Calculated properties

Compound  Space group  Theory  Result
Pb4S3Se  I4/mmm  PET-MAD-S 1.6 (machine-learned potential)  unit-cell volume 439.4 Å³; number of atoms in the cell 16
lonsdaleite Ge  -  DFT (PBEsol)  unit-cell volume (4 atoms) 93.82 Å³
TaNb2V2  Cm  BEEF-vdW  unit-cell volume 164.4 Å³; number of atoms in the cell 10; volume per atom 16.44 Å³
GaAlP2  P2/m  DFT (r2SCAN)  unit-cell volume (8 atoms) 166.3 Å³
face-centered cubic Ru  -  DFT (PBE)  unit-cell volume 55.28 Å³; number of atoms in the cell 4; volume per atom 13.82 Å³
SrCuAlN  P4/nmm  PBEsol+D3(BJ)-ATM  unit-cell volume (Z = 2) 130.5 Å³
Ta2VSi2Ge  Cmmm  r2SCAN+D3(BJ)  unit-cell volume 177.9 Å³; number of atoms in the cell 12; volume per atom 14.83 Å³
Y2Pt6Al  C2/m  DFT (PBEsol)  unit-cell volume 317.1 Å³; number of formula units Z 2